Simulation summary

InAlSeS2 (Cmc21) by a photovoltaic cell's simulation (drift-diffusion, with HSE06's gap and AMSET on r2SCAN's bands) → photovoltaic efficiency η under lamplight 1.29 %, fill factor under lamp illumination 76 %, short-circuit current per unit incident power under lamp illumination 12 mA/W, open-circuit photovoltage under lamp light 1.46 V